Ta$_{2}$AlCo$_{5}$ in C222, no. 21, uniaxial [100] strain of +1.2% | PBEsol+DMFT | γ$_{el}$: 41.216 mJ/(mol K²)
Zr$_{2}$NiGa$_{3}$ in R$\bar{3}$m, no. 166 | PBEsol+DMFT | γ$_{el}$: 15.420 mJ/(mol K²)